{"formula": "ordered Mg0.25Cd0.75Se0.5Te0.5", "sg": "Cmm2", "xc": "r2SCAN", "minimum optical phonon frequency ω_min at the Γ point (imaginary modes negative) [cm^-1]": 38.24, "isotropic average of the lattice thermal conductivity tensor at room temperature [W/(m·K)]": 4.159, "average κL at room temperature (isotopically pure) [W/(m·K)]": 4.233}